Calculated properties

crystal & symmetry & system & theory & remark & calculated E$_{gap}$ [eV] & experiment \\
\hline
Mo2RuPtSi2 & Pmc21 & 1 + 1 superlattice & HSE06 & - & 0.00 & - \\
Y3Pd3Ga8 & C2/m & - & r2SCAN & - & 0.00 & - \\
Sn$_3$Pb$_2$O$_8$ & C2/m & - & RS-DDH & - & 3.86 & - \\
cubic spinel Zn$_2$GeO$_4$ & - & - & HSE06 & - & 3.47 & Zn2GeO4 (R-3): band gap 4.68 eV \\
CuCo2Al3 & P4/mmm & - & HSE06 & - & 0.00 & - \\
La4NiSe3 & P2/c & - & r2SCAN+rVV10 & - & 0.00 & - \\
Cu$_5$Pt$_4$Co$_3$ & P3m1 & ε_[11-20] = +0.75%, uniaxial & r2SCAN & - & 0.00 & - \\
In$_3$AuO$_6$ & P-1 & - & HSE06 & - & 2.58 & - \\
Sr2Au3Ge5 & Ibam & - & r2SCAN & - & 0.00 & - \\
SnCoFeTa$_2$Sb & R3m & - & HSE06 & - & 1.66 & - \\
YICl & C2/m & - & HSE06 & - & 1.03 & - \\
Co$_{10}$B$_3$Sb & Fm-3m & - & r2SCAN & - & 0.00 & - \\
ordered Hg$_{0.25}$Cd$_{0.75}$S & Pmn2$_1$ & - & GW (G0W0 from r2SCAN) & - & 1.90 & - \\
ScGe$_2$InTe$_5$ & P3m1 & keeping the ScGe$_2$BiTe$_5$ lattice & MN12-SX & - & 0.47 & - \\
PS$_3$F & Pc & (100) in-plane biaxial strain of +1.2% & rev-vdW-DF2 & - & 1.89 & - \\
Ba3ZnSb2O9 & P63/mmc & - & PBE0 & - & 4.95 & - \\
Sr3Ge4Se & I4/mcm & - & r2SCAN & - & 0.76 & - \\
SnZnO$_2$ & Pbca & - & HSE06 & - & 3.18 & - \\
Ag$_2$Sr$_2$AsPO$_8$ & Amm2 & - & DD-RSH-CAM & doubtful: the differences between the cells may be largely numerical noise or rounding & 5.47 & - \\
YNiC & P42/mmc & - & r2SCAN & - & 0.00 & - \\
USc$_3$Na$_4$S$_8$ & R-3m & - & HSE06 & - & 0.35 & - \\
Cu$_2$TmGdO$_4$ & P-3m1 & - & r2SCAN & 4f levels left out & 2.96 & - \\
PbSrS$_2$ & P4/mmm & - & HSE06 & - & 1.34 & - \\
3R-WS$_2$ & R3m & ε_[1-100] = +2.4%, uniaxial & HSE06+D3(BJ) & - & 1.40 & unstrained WS2 (3R, R3m): optical gap 2.07 eV \\
pyrochlore Ti$_2$Lu$_2$O$_7$ & - & - & HSE06 & - & 4.43 & - \\
UZr4N5 & I4/m & - & HSE06 & - & 0.00 & - \\
CsFeSbF6 & P1 & - & HSE06 & - & 4.07 & - \\
In2UBr4Cl2 & C2/m & - & HSE06 & - & 2.84 & - \\
MgTeMoO$_6$ & P2$_1$2$_1$2 & (001) in-plane biaxial strain of +2% & DD-r2SCANH & - & 4.94 & - \\
YUBi2 & P4/mmm & - & HSEsol & - & 0.00 & - \\
RuIrGe$_4$ & P4/mmm & - & PBEsol+DMFT & - & 0.00 & - \\
Zn$_2$Cu$_2$PdTi$_2$ & R-3m & (10-11)-oriented surface, d$_{slab}$ = 3.6 Å & PBEsol & - & 0.00 & - \\